First-principles data

Calculations on Ba2CO3F2 [Pbcn] with r2SCAN meta-GGA yield a √⟨u_a²⟩ of Ba at 298 K of 0.095 Å, an rms displacement of Ba along the b axis at 298 K of 0.088 Å, a root-mean-square displacement of barium along the c axis at 298 K of 0.100 Å, a √⟨u_a²⟩ of C at 298 K of 0.101 Å, an rms displacement of C along the b axis at 298 K of 0.089 Å and a root-mean-square displacement of carbon along the c axis at 298 K of 0.102 Å.